DFT results

brannerite-type ZnV2O6, Ho dopant on a Zn site (Ho_Zn)
functional: HSE06 hybrid DFT
zero-phonon energy for hole capture at a centre of charge 0: 2.48 eV
Franck–Condon shift for hole capture at charge 0: 0.83 eV
average phonon energy for hole capture in charge state 0: 83 meV
classical hole capture barrier from the configuration coordinate diagram (initial charge 0): 0.82 eV
vertical emission energy for radiative hole capture by the 0 state: 1.65 eV
emission FWHM at 300 K for hole capture in charge state 0: 0.64 eV

WO3 [P-42_1m], Ho dopant on a W site (Ho_W)
functional: r²SCAN with HSE06 band edges
remark: The perfect crystal gains by a distortion that a defect or a carrier set off in another calculation, so it is probably unstable at 0 K, and these numbers are for the undistorted form
zero-phonon line for electron capture in charge state -2: 1.48 eV
average vibrational quantum for electron capture by a centre of charge -2: 60 meV
classical ΔE_b for nonradiative electron capture at charge -2: 0.04 eV

Sr3SbBO3 [P6_3/mmc], antisite Sb on the O sublattice (Sb_O)
functional: r²SCAN with HSE06 band edges
zero-phonon energy for hole capture at a centre of charge -1: 1.92 eV
Franck–Condon shift for hole capture at charge -1: 0.50 eV
average phonon energy for hole capture in charge state -1: 35 meV
S (Huang–Rhys, lower bound) for h⁺ capture at q = -1: 14.4
classical hole capture barrier from the configuration coordinate diagram (initial charge -1): 1.01 eV
vertical emission energy for radiative hole capture by the -1 state: 1.42 eV

SrPTe3 [P2_1/c], C dopant on a P site (C_P)
functional: r²SCAN+rVV10 with HSE06 band edges
zero-phonon line for electron capture in charge state 0: 1.32 eV
lattice relaxation energy for electron capture by the 0 charge state: 0.18 eV
average vibrational quantum for electron capture by a centre of charge 0: 18 meV
lower bound on the HR factor for electron capture at charge 0: 10.2
classical ΔE_b for nonradiative electron capture at charge 0: 1.74 eV
PL band maximum ħω_max for radiative capture of a CBM electron in charge state 0: 1.13 eV

YAM (Y4Al2O9), antisite Y on the Al sublattice (Y_Al), at (0.35, 0.68, 0.89) on a 4e lattice site
functional: r²SCAN with HSE06 band edges
zero-phonon line for electron capture in charge state +1: 4.75 eV
lattice relaxation energy for electron capture by the +1 charge state: 1.61 eV
average vibrational quantum for electron capture by a centre of charge +1: 57 meV
lower bound on the HR factor for electron capture at charge +1: 28.4
classical ΔE_b for nonradiative electron capture at charge +1: 1.52 eV
PL band maximum ħω_max for radiative capture of a CBM electron in charge state +1: 3.13 eV

Li2HfF6 [P-31m], Al dopant on a Hf site (Al_Hf)
functional: r²SCAN with HSE06 band edges
remark: further charges may be stable
zero-phonon line for electron capture in charge state 0: 6.27 eV
lattice relaxation energy for electron capture by the 0 charge state: 3.04 eV
average vibrational quantum for electron capture by a centre of charge 0: 59 meV
lower bound on the HR factor for electron capture at charge 0: 51.2
classical ΔE_b for nonradiative electron capture at charge 0: 0.86 eV
PL band maximum ħω_max for radiative capture of a CBM electron in charge state 0: 3.23 eV

HgCd2S3 [Cmc2_1], Fe dopant on a Cd site (Fe_Cd)
functional: r²SCAN+rVV10 with HSE06 band edges
remark: further charges may be stable
zero-phonon energy for hole capture at a centre of charge 0: 1.06 eV
Franck–Condon shift for hole capture at charge 0: 0.24 eV
average phonon energy for hole capture in charge state 0: 30 meV
S (Huang–Rhys, lower bound) for h⁺ capture at q = 0: 7.9
classical hole capture barrier from the configuration coordinate diagram (initial charge 0): 0.70 eV
vertical emission energy for radiative hole capture by the 0 state: 0.82 eV

La3ONS2 [C2/m], O monovacancy (V_O)
functional: r²SCAN with HSE06 band edges
remark: further charges may be stable
zero-phonon energy for hole capture at a centre of charge +1: 2.01 eV
Franck–Condon shift for hole capture at charge +1: 0.61 eV
average phonon energy for hole capture in charge state +1: 37 meV
S (Huang–Rhys, lower bound) for h⁺ capture at q = +1: 16.5
classical hole capture barrier from the configuration coordinate diagram (initial charge +1): 0.80 eV
vertical emission energy for radiative hole capture by the +1 state: 1.40 eV